DFT results

GGA-PBEsol run on GeSn2Se2Te [P3m1] finished: unit cell volume (6 atoms) = 158.1 Å³
PET-OMat-S (machine-learned potential) run on HfWO4 [Cmmm] (remark: doubtful: it relaxed to a cell whose proportions differ from the given one's by over 8%) finished: unit cell volume (12 atoms) = 150.8 Å³
SG4 run on LiSr2BiO [P4/mmm] finished: unit cell volume (5 atoms) = 117.4 Å³, volume per atom = 23.48 Å³
GGA-PBEsol run on tetragonal pentatungsten trisilicide finished: unit cell volume (32 atoms) = 453.9 Å³
r2SCAN+rVV10 run on KTlIn2Se4 [P4/mcc] finished: unit cell volume (Z = 2) = 445.9 Å³, volume per atom = 27.87 Å³
GGA-PBEsol run on V2Al3 [C2/m] finished: unit cell volume = 143.2 Å³, number of atoms in the cell = 10
GGA-PBE run on Mg3In2SiO8 [Cm] finished: unit cell volume = 328.0 Å³, number of atoms in the cell = 28
PET-OMAD-S (machine-learned potential) run on Ti3CN2 [Immm] finished: unit cell volume (Z = 2) = 113.5 Å³
r2SCAN+rVV10 run on C11H12Cl2N2OS [P-1] finished: unit cell volume = 620.0 Å³, number of atoms in the cell = 58, volume per atom = 10.69 Å³
BLYP run on Pd2BiTe [P-6m2] finished: unit cell volume = 98.56 Å³, number of formula units Z = 1
r2SCAN+rVV10 run on Sr2OTe [Cmcm] finished: unit cell volume (Z = 4) = 449.0 Å³
rVV10 run on RbCuZrS3 [Cmcm] finished: unit cell volume = 546.2 Å³, number of formula units Z = 4
MACE-MPA-0 (machine-learned potential) run on TaPt [P4/mmm] finished: unit cell volume (2 atoms) = 32.71 Å³
r²SCAN run on Cs2ThO3 [C2/m] finished: unit cell volume = 537.4 Å³, number of atoms in the cell = 24
rVV10 run on HfPt4S2Se8 [Cm] finished: unit cell volume = 677.4 Å³, number of formula units Z = 2
PET-OMAD-S (machine-learned potential) run on ScAlN2 [Pmn21] finished: unit cell volume = 92.68 Å³, number of formula units Z = 2
r2SCAN+rVV10 run on SrBi2O4 [P21/m] finished: unit cell volume (28 atoms) = 501.2 Å³
r²SCAN run on KMgHg6 [P4/mmm] finished: unit cell volume = 222.0 Å³, number of formula units Z = 1
GGA-PBEsol run on RuPtPdSi3 [P4mm] finished: unit cell volume (6 atoms) = 81.17 Å³
GGA-PBEsol run on cubic germanium(II) selenide finished: unit cell volume = 172.0 Å³, number of formula units Z = 4, volume per atom = 21.49 Å³
PBE+D3(BJ) run on Cd4Te3Se [P-43m] finished: unit cell volume = 268.3 Å³, number of formula units Z = 1, volume per atom = 33.54 Å³
r²SCAN run on tungstia [P-3] finished: unit cell volume (24 atoms) = 343.0 Å³, volume per atom = 14.29 Å³
HSE run on Lu2PdPtP2 [Cm] finished: unit cell volume (Z = 2) = 217.8 Å³
HISS+SOC run on ordered PbSe0.8Te0.2 [R-3m] finished: unit cell volume (hexagonal axes, 30 atoms) = 895.5 Å³